Calculated properties

- F11NbOSn3 (P1): r2SCAN meta-GGA cell volume V (Z = 1) 257.6 Å³, volume per atom 16.10 Å³
- Sc7Au2Te2 (Imm2): r2SCAN meta-GGA unit cell volume (Z = 2) 507.5 Å³, volume per atom 23.07 Å³
- Ca2Co2I (P6_3/mmc): r2SCAN meta-GGA unit-cell volume (10 atoms) 241.0 Å³, volume per atom 24.10 Å³
- Sr2AuGa (R3m): DFT (PBEsol) unit cell volume (hexagonal axes, 12 atoms) 407.9 Å³
- Ag2Li2P2Sr (R-3m): DFT-LDA volume of the conventional unit cell (hexagonal axes) 365.9 Å³, number of formula units Z 3, volume per atom 17.42 Å³
- Mo7Sc6 (R-3m): r2SCAN meta-GGA cell volume V (hexagonal axes, 39 atoms) 739.4 Å³
- TlTaO3 (P41212): r2SCAN meta-GGA unit cell volume 604.4 Å³, number of atoms in the cell 40
- ordered Mg0.25Hg0.75Se (I-42m): DFT (PBEsol) cell volume 450.2 Å³, number of atoms in the cell 16
- Li2CdGeSe3Te (Cm): HSE06 hybrid DFT cell volume V (Z = 2) 417.0 Å³, volume per atom 26.06 Å³
- Co2Si7Y3 (Amm2): r2SCAN meta-GGA unit-cell volume 397.2 Å³, number of atoms in the cell 24
- AlB2-type tantalum diboride (P6/mmm): BLYP cell volume (3 atoms) 28.50 Å³, volume per atom 9.500 Å³
- D022 niobium trialuminide: SCAN+rVV10 conventional cell volume (Z = 2) 125.0 Å³
- B6LiN4 (P-3m1): r2SCAN meta-GGA unit cell volume 612.5 Å³, number of formula units Z 6
- I2NiSe3 (P-1): r2SCAN+rVV10 unit cell volume (Z = 2) 350.4 Å³
- GaAlP2 (P3m1): GFN1-xTB (tight binding) unit cell volume 87.71 Å³, number of atoms in the cell 4
- Mo3Ru (Immm): DFT (PBEsol) unit cell volume 119.3 Å³, number of formula units Z 2, volume per atom 14.91 Å³
- NbCoSn (P-62m): SevenNet-0 (machine-learned potential) (remark: doubtful: it relaxed to a cell whose proportions differ from the given one's by over 8%) volume of the unit cell (9 atoms) 148.0 Å³
- C2CaF6O6S2 (R-3): rev-vdW-DF2 volume of the unit cell (hexagonal axes, 51 atoms) 753.2 Å³
- AlAs3N4 (R3m): r2SCAN+D3(BJ) cell volume (hexagonal axes) 370.0 Å³, number of formula units Z 3
- Cl2Cs (I4/mmm): r2SCAN meta-GGA unit cell volume 473.4 Å³, number of formula units Z 4
- InRbTe2 (I4/mcm): r2SCAN+rVV10 unit cell volume 574.6 Å³, number of formula units Z 4
- Rb2CdU2Te6 (C2/m): r2SCAN+rVV10 unit-cell volume 866.4 Å³, number of atoms in the cell 22
- Ge2Pt3Sr (P6/mmm): r2SCAN meta-GGA volume of the conventional unit cell (Z = 1) 112.2 Å³, volume per atom 18.70 Å³
- thorium oxide telluride (P4/nmm): r2SCAN+rVV10 cell volume (6 atoms) 130.3 Å³
- InS5TaTl2 (Pnma): r2SCAN meta-GGA volume of the conventional unit cell (Z = 4) 924.5 Å³, volume per atom 25.68 Å³
- Cl6KRbTi (P312): r2SCAN+rVV10 volume of the conventional unit cell 287.6 Å³, number of formula units Z 1
- C4VZr3 (Pm-3m): PET-OMat-S (machine-learned potential) unit cell volume (8 atoms) 96.99 Å³
- BiLa2N (P4/nmm): r2SCAN meta-GGA volume of the conventional unit cell (8 atoms) 223.4 Å³
- nickel monogermanide (C2/m): DFT-LDA volume of the unit cell 203.7 Å³, number of atoms in the cell 16, volume per atom 12.73 Å³
- AlIr7 (I4/mmm): SevenNet-l3i5 (machine-learned potential) cell volume 230.5 Å³, number of atoms in the cell 16, volume per atom 14.41 Å³
- chromium orthoniobate (Pmn2_1): DFT (PBEsol) cell volume (Z = 2) 138.8 Å³
- ordered Sn0.25Si0.25Ge0.5 (Fmm2): DFT (PBEsol) cell volume V (16 atoms) 322.9 Å³